Calculated properties

According to HSE06+D3, CO2 (space group #166) (remark: doubtful: two programs disagree under rVV10) has a cell volume V (hexagonal axes, Z = 3) of 139.0 Å³.
According to r²SCAN, LuO9Ta3 (space group #11) has a volume of the conventional unit cell of 315.6 Å³ and a number of formula units Z of 2.